Ba2ScWO6 (barium scandium tungsten oxide) [R-3m, no. 166] by r2SCAN+U => effective mass of electrons 0.82 m_e
Y2TiS5 (yttrium titanium sulfide) [Pnma, no. 62] by r²SCAN => calculated Eg (direct) 1.16 eV
C8H26Al2N4 [P-1, no. 2], under biaxial strain of +1% in the (001) plane by HSE06+D3 => cell parameter a 6.135 Å, b-axis lattice constant 6.901 Å, unit-cell edge length c 8.505 Å, mass per unit volume 1.151 g/cm³, average nearest-neighbor distance 1.180 Å, shortest C–neighbor distance in the first coordination shell 1.091 Å
Pd2P (palladium phosphide) [Fm-3m, no. 225] by r²SCAN => CIELAB lightness L* 75, colour parameter a* 4, colour coordinate b* 23, chroma (C*ab) 24
Y-Zr compound Y7Zr [Fm-3m, no. 225] by r²SCAN => Y–Y nearest-neighbor distance 3.57 Å, Y–Zr nearest-neighbor distance 3.57 Å
ZnMnTe2 (zinc manganese telluride) [R3m, no. 160] by r2SCAN+rVV10 => frequency of the highest phonon mode 217 cm⁻¹, highest LO phonon frequency at Γ 217 cm⁻¹, phonon band centre 128 cm⁻¹, equivalent Debye temperature for the first phonon frequency moment 245 K, largest frequency gap in the phonon band structure 21 cm⁻¹, zero-point vibrational energy (ZPVE) 23.7 meV atom⁻¹
HfRuSb [F-43m] by r²SCAN => energy below which phonons contribute half of the electrical resistivity at 77 K 10 meV
Ta2SiAs3 [P-4m2, no. 115] by r²SCAN => volume per atom 16.8 Å³ per atom
Fe2YB2C [I4/mmm, no. 139] by r²SCAN => magnetic moment per atom 0.00 μB per atom
AlAgSeS [Pna2_1, no. 33], Be dopant on an Al site by r2SCAN+rVV10, against HSE06's band edges => EA − EV of the dopant 0.56 eV, deepest defect level measured from the nearest band edge 0.56 eV
Sc7Ga2Te2 [Imm2] by r²SCAN => magnetic moment per atom 0.00 μB per atom
CoCr2TiO6 [R3] by r2SCAN+U => magnetic moment at the Co site -2.53 μ_B